CH7N7O4 in P-1 was studied in r2SCAN+rVV10, where its Bader volume averaged over C sites equals 4.1 Å^3, its Bader volume averaged over H sites equals 2.8 Å^3, its Bader volume averaged over O sites equals 14.9 Å^3 and its Bader volume averaged over N sites equals 12.1 Å^3.

the junction between In0.25Ga0.75Sb and AlSb (substrate: GaSb(001)) was studied in HSE06 + SOC, where its conduction band step from In0.25Ga0.75Sb to AlSb equals 0.540 eV, its valence band step from AlSb to In0.25Ga0.75Sb equals 0.516 eV, its theoretical band gap of In0.25Ga0.75Sb equals 0.400 eV and its theoretical band gap of AlSb equals 1.456 eV.

Within r2SCAN+rVV10, C7H9AgF4O4S2 in P-1, #2 is found to have a conduction-band density-of-states effective mass of 9.7 m0, an effective density of states in the conduction band at room temperature of 7.6e+20 cm⁻³, an energy difference between the first and second conduction bands of 0.02 eV, a valence-band hole effective mass of 4.3 m0, a hole DOS effective mass of 4.9 m0 and a 300 K effective density of valence-band states N_V of 2.7e+20 cm⁻³.

Within r²SCAN, InO6Y3 in R-3, #148 is found to have a ΔH_f of -3.4 eV atom⁻¹.

Ir_Pt (6-fold site) in Ga4Pt13Y6 in Im-3m, #229 (1 in every 26 substituted) was studied in SCAN+rVV10 (remark: doubtful: it includes the strain energy of another functional's geometry), where its energy of substitution equals 0.9 eV.

Within r2SCAN+rVV10, InSe3Si in R-3, #148 is found to have a V/N of 25 Å³ per atom.

Within Boltzmann equation in r2SCAN, La6IrO12 in R-3 (remark: without scattering by spins) is found to have a κ_L anisotropy (max/min) at room temperature from the r²SCAN phonon BTE of 1.26, a κ_lat along the lowest-conductivity axis (T = 300 K, BTE, r²SCAN) of 3.71 W/mK and an orientationally averaged κ_lat at room temperature from r2SCAN of 4.03 W/mK.

The (210) surface of Co3Si in I-4 was studied in r²SCAN, where its WF equals 4.8 eV.